DFT results

Within r²SCAN+U, Cu2ZnTeO6 (C2/c) is found to have a magnitude of the spin contribution to the copper magnetic moment in the presence of SOC of 0.68 Bohr magnetons.
melt-quenched amorphous Ti15.9Ta9.5Zr6.3O68.3 was studied in r²SCAN+rVV10 (remark: a learned potential made the glass; this method failed its lab check; its conductivities tend to be low), where its vibrational thermal conductivity at 600 K in the Allen–Feldman model equals 1.08 W m-1 K-1.
strontium copper oxychloride (#139) (temperature: 300 K) was studied in DFT-r2SCAN, where its median free path ℓ of the phonons that carry heat equals 15 nm, its v_median of heat-carrying phonons equals 2.8 km s⁻¹ and its median τ of heat-carrying phonons equals 5.2 ps.
C16H11NOS (Cc) was studied in r²SCAN+rVV10, where its energy separation between the two highest valence bands equals 0.00 eV.